DFT results

compound, space group, theory, result
PbCdSe2, R-3m, LDA, bulk modulus K 67 GPa
RaMnO2, Cmcm, r2SCAN+rVV10, volumetric mass density 7.89 g/cm³; atomization energy per atom 5.06 eV per atom; DOS(EF) 0.035 per eV per atom
RbKMg2F6, Fm-3m, PBE, static k value 7.0
Rh3Te, P4/nmm, PBE, E_form -0.10 eV per atom